With a dielectric-dependent hybrid with spin–orbit coupling, we obtain for the LaLuO₃/SrSnO₃ heterojunction, coherently strained to (001)-oriented BaSn₀.₇₅Ti₀.₂₅O₃ (remark: this method failed a lab check: barrier for electrons) a conduction-band edge of SrSnO₃ above that of LaLuO₃ of -3.48 eV. Calculations on Hf₃Fe₂In (space group No. 123) with DFT (r2SCAN) yield an interband contribution to ε2 at 0.5 eV of 43, an interband contribution to ε2 at 0.75 eV of 30, an interband contribution to ε2 at 1 eV of 21, an interband contribution to ε2 at 1.25 eV of 20, an interband contribution to ε2 at 1.5 eV of 19 and an interband contribution to ε2 at 2 eV of 22. With HSE06 with spin–orbit coupling, we obtain for AlAs0.375Sb0.625/Al0.375Ga0.625As on GaP0.375Sb0.625(001) a conduction-band edge of Al₀.₃₇₅Ga₀.₆₂₅As above that of AlAs₀.₃₇₅Sb₀.₆₂₅ of -0.284 eV, a valence-band edge of AlAs₀.₃₇₅Sb₀.₆₂₅ above that of Al₀.₃₇₅Ga₀.₆₂₅As of 0.200 eV, a calculated bandgap of AlAs₀.₃₇₅Sb₀.₆₂₅ of 1.36 eV and a calculated bandgap of Al₀.₃₇₅Ga₀.₆₂₅As of 1.28 eV. With SCAN, we obtain for α-NaFeO2-type SrHfN2 (space group R-3m) (+1% biaxial strain in the (0001) plane) a strain energy of 3.221 meV/atom and an average in-plane stress (tensile positive) of 3.899 GPa. Calculations on Al₄Fe₂IrRh (space group No. 123) with PET-OMat-S (machine-learned potential) yield a stiffness matrix element C44 of 112.4 GPa, a Poisson's ratio (Voigt–Reuss–Hill average) of 0.273, a polycrystalline longitudinal sound velocity of 6.279 km/s, an aggregate shear-wave velocity VS of 3.512 km/s and a Debye characteristic temperature from elastic data of 498.4 K. Calculations on YZrGe (space group No. 129) with DFT-PBEsol yield a stiffness matrix element C33 of 183.9 GPa, a stiffness matrix element C44 of 49.22 GPa, a Poisson's ratio (Voigt–Reuss–Hill average) of 0.284, a polycrystalline longitudinal sound velocity of 4.869 km/s, an aggregate shear-wave velocity VS of 2.673 km/s and a Debye characteristic temperature from elastic data of 314.8 K. With hybrid DFT (HSE06), we obtain for Nb8Au (space group I4/mmm) (+2% biaxial strain in the (001) plane, other dimensions held) a calculated electronic band gap of 0.00 eV. Calculations on a film of tetragonal NbRu (110) on face-centered cubic Au (111) with r²SCAN+rVV10 yield a work of interfacial separation of 3.40 J m-2, a smallest cross-interface atomic separation of 2.69 Å and a ΔΦ (NbRu relative to Au) of -0.643 eV.